1. Nb<sub>6</sub>NiRh in Pm-3: DFT (PBEsol) conventional cell volume (8 atoms) 130.5 Å³, volume per atom 16.31 Å³
2. MnRuScSi<sub>2</sub> in I-4m2: DFT (PBEsol) conventional cell volume (10 atoms) 149.4 Å³
3. Mg<sub>3</sub>O<sub>4</sub>Zn in Cmmm: r2SCAN meta-GGA conventional cell volume 149.9 Å³, number of formula units Z 2, volume per atom 9.370 Å³
4. α-AlF<sub>3</sub> in R-3c: DFT-LDA conventional cell volume (hexagonal axes, 24 atoms) 245.1 Å³
5. CdMgS<sub>2</sub> in Cmc2<sub>1</sub>: DFT (PBEsol) conventional cell volume 352.9 Å³, number of formula units Z 4
6. Ge<sub>3</sub>Pb in Cmcm: DFT (PBE) conventional cell volume 454.1 Å³, number of atoms in the cell 16
7. Sc4AlN5 in R-3m: PET-MAD-S 1.6 (machine-learned potential) conventional cell volume (hexagonal axes, 30 atoms) 319.5 Å³
8. zinc blende ILi: SevenNet-0+D3(BJ) (machine-learned potential) conventional cell volume (Z = 4) 246.4 Å³
9. Ba<sub>2</sub>I<sub>6</sub>Mn in P2<sub>1</sub>/c: r²SCAN+U+rVV10 conventional cell volume (18 atoms) 718.4 Å³
10. O<sub>8</sub>SrTa<sub>3</sub> in Amm2: r2SCAN meta-GGA conventional cell volume 318.2 Å³, number of atoms in the cell 24
11. SnGe7 in I-42m: GFN1-xTB (tight binding) conventional cell volume 401.7 Å³, number of formula units Z 2
12. CaO<sub>2</sub>Zn in P3m1: MACE-MPA-0 (machine-learned potential) conventional cell volume 182.2 Å³, number of atoms in the cell 12, volume per atom 15.19 Å³
13. orthorhombic ErVO$_3$: r²SCAN+U conventional cell volume 219.8 Å³, number of formula units Z 4
14. Hf3Zr in Cmmm: BLYP conventional cell volume (8 atoms) 186.7 Å³
15. S<sub>2</sub>Sc<sub>3</sub>Se in Immm: SevenNet-0 (machine-learned potential) conventional cell volume (12 atoms) 225.3 Å³
16. cubic O<sub>3</sub>Sc<sub>2</sub> in Ia-3: r2SCAN meta-GGA conventional cell volume 950.4 Å³, number of formula units Z 16
17. SnZr<sub>2</sub> in Cmmm: SevenNet-0 (machine-learned potential) conventional cell volume 271.6 Å³, number of atoms in the cell 12, volume per atom 22.64 Å³
18. Cu<sub>2</sub>S<sub>4</sub>SnTl<sub>2</sub> in Ibam: DFT (PBEsol) conventional cell volume (Z = 4) 787.9 Å³
19. HfWN2 in P-6m2: r²SCAN+SOC conventional cell volume 50.19 Å³, number of atoms in the cell 4
20. Al<sub>9</sub>Pt<sub>3</sub>Sr<sub>2</sub> in Cmcm: r2SCAN meta-GGA conventional cell volume (Z = 4) 989.0 Å³
21. CSi in P-4m2: PET-OMat-S (machine-learned potential) conventional cell volume 86.18 Å³, number of formula units Z 4, volume per atom 10.77 Å³
22. Ag<sub>3</sub>BrCl<sub>2</sub> in Immm: revPBE conventional cell volume 297.8 Å³, number of atoms in the cell 12, volume per atom 24.82 Å³
23. Sc<sub>2</sub>Se in I4/mmm: r²SCAN+SOC conventional cell volume (12 atoms) 232.6 Å³
24. C<sub>2</sub>HfSiTa<sub>2</sub> in P-3m1: r2SCAN meta-GGA conventional cell volume 80.91 Å³, number of atoms in the cell 6
25. CuIr<sub>4</sub>Sb<sub>3</sub>Sr<sub>2</sub> in P-4m2: SG4 conventional cell volume (Z = 1) 204.5 Å³
26. Cl<sub>3</sub>F<sub>5</sub>Ru<sub>2</sub> in C2: r²SCAN+rVV10 conventional cell volume 385.2 Å³, number of atoms in the cell 20
27. L12 Ir<sub>3</sub>Ta: r2SCAN meta-GGA conventional cell volume 59.54 Å³, number of atoms in the cell 4
28. Be<sub>2</sub>MgN<sub>2</sub> in P-3m1: r2SCAN meta-GGA conventional cell volume (Z = 1) 37.85 Å³, volume per atom 7.570 Å³
29. Cl<sub>2</sub>Cs<sub>5</sub>O<sub>4</sub>Tc in Amm2: r²SCAN+rVV10 conventional cell volume 691.4 Å³, number of formula units Z 2
30. ScRhCoIn in F-43m: SevenNet-0 (machine-learned potential) conventional cell volume 256.9 Å³, number of atoms in the cell 16
31. B<sub>2</sub>CGa<sub>2</sub>V<sub>5</sub> in R-3m: r2SCAN meta-GGA conventional cell volume (hexagonal axes, 30 atoms) 349.2 Å³
32. Ba<sub>2</sub>LaNbO<sub>6</sub> in I4/m: PET-OMAD-S (machine-learned potential) conventional cell volume (Z = 2) 322.1 Å³